Q: What does r2SCAN+rVV10 give for rhombohedral LiTaO₃(11-20) on a cubic Rh(110) substrate (remark: it rests on a soft mode; an idealized interface; this method failed its lab check)?
A: The inverse areal capacitance of the interface with ions free to relax is -0.4 m²/F and the extra SiO₂-equivalent thickness with electronic and lattice screening is -0.1 angstrom.